r2SCAN+rVV10 run on rhombohedral I3RhTe6 in R-3c, #167, electron self-trapping (remark: no self-trapped carrier was found) finished: self-trapping energy = 0.00 eV
r2SCAN meta-GGA run on cubic AlIrMgTi in F-43m, #216, self-trapped hole polaron (remark: no self-trapped carrier was found) finished: self-trapping energy = 0.00 eV
r2SCAN+rVV10 run on monoclinic MgPS2Se in C2/m, #12, electron self-trapping finished: self-trapping energy = 0.42 eV, depth of the level below the bottom of the conduction band = 1.38 eV, lattice deformation energy = 0.96 eV, hopping activation energy Ea = 0.42 eV
r2SCAN+rVV10 run on InAlSb2 in R3m, self-trapped hole (remark: no self-trapped carrier was found) finished: self-trapping energy = 0.00 eV
r2SCAN meta-GGA run on tetragonal trilead tetraoxide (Pb3O4) in P42/mbc, #135, electron self-trapping (remark: no self-trapped carrier was found) finished: self-trapping energy = 0.00 eV
r2SCAN meta-GGA run on BaBiSbO6 in P-31c, self-trapped hole finished: self-trapping energy = 0.76 eV, Et − Ev = 2.16 eV, lattice deformation energy = 1.40 eV
r2SCAN meta-GGA run on tetragonal BCa3N3 in P4/mmm, #123, electron self-trapping (remark: no self-trapped carrier was found) finished: self-trapping energy = 0.00 eV
r2SCAN meta-GGA run on cubic diamond (carbon), self-trapped hole polaron (remark: no self-trapped carrier was found) finished: self-trapping energy = 0.00 eV
r2SCAN+rVV10 run on orthorhombic As4Mg5Rb2 in Cmcm, #63, electron self-trapping (remark: no self-trapped carrier was found) finished: self-trapping energy = 0.00 eV
r2SCAN meta-GGA run on epsilon-diindium trisulfide, electron self-trapping (remark: no self-trapped carrier was found) finished: self-trapping energy = 0.00 eV
r2SCAN meta-GGA run on triclinic La2O9W2 in P-1, #2, electron self-trapping finished: self-trapping energy = 0.61 eV, depth of the level below the bottom of the conduction band = 1.48 eV, lattice deformation energy = 0.87 eV, hopping activation energy Ea = 0.29 eV
r2SCAN meta-GGA run on rhombohedral La2MgNiO6 in R-3, #148, electron self-trapping finished: self-trapping energy = 0.24 eV, depth of the level below the bottom of the conduction band = 0.76 eV, lattice deformation energy = 0.52 eV, hopping activation energy Ea = 0.11 eV
r2SCAN+rVV10 run on orthorhombic As3Ca4 in Pbam, #55, electron self-trapping finished: self-trapping energy = 0.11 eV, depth of the level below the bottom of the conduction band = 0.65 eV, lattice deformation energy = 0.54 eV
r2SCAN meta-GGA run on rhombohedral Bi2CaHfO6 in R3, #146, electron self-trapping finished: self-trapping energy = 0.97 eV, depth of the level below the bottom of the conduction band = 2.62 eV, lattice deformation energy = 1.65 eV